DFT results

compound & symmetry & theory & result & lab value \\
\hline
AlLiSi$_{2}$O$_{6}$ & C2 & r2SCAN & crystal density 2.43 g cm⁻³; energy relative to competing phases 8 meV per atom; cohesive energy per atom 6.18 eV/atom & density 3.18 g/cm³ (spodumene) \\
Hg4B6O11 & Cm & r2SCAN+rVV10 & crystal density 6.73 g cm⁻³; cohesive energy per atom 5.36 eV/atom & - \\
Ti3N & P6322 & r2SCAN & crystal density 4.75 g cm⁻³; energy relative to competing phases 14 meV per atom; cohesive energy per atom 5.79 eV/atom; density of states at the Fermi level 0.35 per eV per atom & - \\
MoO3 & R3c & r2SCAN+rVV10 & crystal density 4.66 g cm⁻³; cohesive energy per atom 5.72 eV/atom & MoO3 (orthorhombic, Pnma): density 4.692 g/cm³; MoO3 (rhombic, Pnma): cohesive energy 5.5367 eV per atom (0 K) \\
LiRhGeO4 & Imma & r2SCAN & crystal density 5.63 g cm⁻³; energy relative to competing phases -58 meV per atom; cohesive energy per atom 4.86 eV/atom & LiRhGeO4 (spinel): density 5.55 g/cm³ (X-ray density) \\
sodium lithium cobalt sulfide NaLiCoS$_{2}$ & P3m1 & r2SCAN+rVV10 & crystal density 2.93 g cm⁻³; energy relative to competing phases 3 meV per atom; cohesive energy per atom 3.82 eV/atom & - \\
Zn$_{4}$Si$_{2}$O$_{7}$(OH)$_{2}$·H$_{2}$O & Imm2 & PBE & crystal density 3.34 g cm⁻³; energy relative to competing phases 17 meV per atom; cohesive energy per atom 4.41 eV/atom & density 3.4 g/cm³ (hemimorphite) \\
copper gold telluride CuAuTe & F-43m & r2SCAN+rVV10 & crystal density 10.75 g cm⁻³; cohesive energy per atom 3.41 eV/atom; density of states at the Fermi level 0.432 per eV per atom & - \\
potassium magnesium scandium sulfide K$_{2}$MgSc$_{2}$S$_{5}$ & P3m1 & r2SCAN+rVV10 & crystal density 2.58 g cm⁻³; cohesive energy per atom 4.71 eV/atom & - \\
Mo4ZnB4 & P-4m2 & r2SCAN+rVV10 & crystal density 8.52 g cm⁻³; energy relative to competing phases 25 meV per atom; cohesive energy per atom 6.11 eV/atom; density of states at the Fermi level 0.30 per eV per atom & - \\
cesium trichlorochromate(II) & Pbcn & r2SCAN+rVV10 & crystal density 3.54 g cm⁻³; energy relative to competing phases -9 meV per atom; cohesive energy per atom 3.58 eV/atom & - \\
potassium hexachlorotantalate(V) & C2/m & r2SCAN+rVV10 & crystal density 3.12 g cm⁻³; cohesive energy per atom 3.99 eV/atom & - \\
iridium silicide Ir$_{4}$Si$_{5}$ & P2$_{1}$/m & r2SCAN & crystal density 11.58 g cm⁻³; energy relative to competing phases -4 meV per atom; cohesive energy per atom 6.48 eV/atom; density of states at the Fermi level 0.14 per eV per atom & - \\
ordered Sn$_{0.25}$Ge$_{0.25}$Si$_{0.5}$S$_{2}$ & P3 & r2SCAN & crystal density 2.244 g cm⁻³; average distance from each atom to its closest neighbor 2.150 Å; lattice constant a 6.126 Å; unit cell dimension c 11.47 Å; mean first-shell distance at the S site 2.162 Å & - \\
thallium bismuth oxide Tl$_{5}$BiO$_{4}$ & C2/m & optB86b-vdW & crystal density 10.16 g cm⁻³; energy relative to competing phases 45 meV per atom & - \\
rubidium palladium selenide Rb$_{2}$Pd$_{3}$Se$_{4}$ & Fddd & r2SCAN+rVV10 & crystal density 5.67 g cm⁻³; energy relative to competing phases -58 meV per atom; cohesive energy per atom 3.68 eV/atom & - \\
Cs2Li2Zn3Se5 & Cm & r2SCAN & crystal density 4.60 g cm⁻³; cohesive energy per atom 2.93 eV/atom & - \\
α-molybdenum diboride & - & PBEsol & crystal density 7.546 g cm⁻³; average distance from each atom to its closest neighbor 1.959 Å; lattice constant a 3.017 Å; unit cell dimension c 3.282 Å; average of the 12 shortest interatomic distances from the Mo site 2.393 Å & density 7.78 g/cm³ (hexagonal, theoretical density), a = 3, c = 3.1 Å (hexagonal) \\
strontium zincate & P4/mmm & r2SCAN & crystal density 5.58 g cm⁻³; energy relative to competing phases 164 meV per atom; cohesive energy per atom 4.40 eV/atom & - \\
Sn$_{2}$BaTe$_{2}$S & Imm2 & r2SCAN & crystal density 5.51 g cm⁻³; energy relative to competing phases 57 meV per atom; cohesive energy per atom 3.61 eV/atom & - \\
Ca6Pd2Zn & P-62m & PBEsol & crystal density 3.53 g cm⁻³; density of states at the Fermi level 0.71 per eV per atom & - \\
ordered Ba$_{0.5}$Ca$_{0.5}$I$_{2}$ & C2/m & r2SCAN+rVV10 & crystal density 4.14 g cm⁻³; energy relative to competing phases 70 meV per atom; cohesive energy per atom 3.61 eV/atom & - \\
indium antimonate & I4$_{1}$md & optB86b-vdW & crystal density 6.63 g cm⁻³; energy relative to competing phases 34 meV per atom & InSbO4 (monoclinic): density 6.89 g/cm³ \\
WC-type vanadium mononitride & - & PBEsol & crystal density 6.470 g cm⁻³; average distance from each atom to its closest neighbor 2.041 Å; lattice constant a 2.710 Å; unit cell dimension c 2.621 Å; average of the 6 shortest interatomic distances from the V site 2.041 Å & VN (Fm-3m): density 6.13 g/cm³ (298 K) \\